Ga4B3P7 (space group Cm)
functional: LDA
conventional cell volume: 444.3 Å³
number of atoms in the cell: 28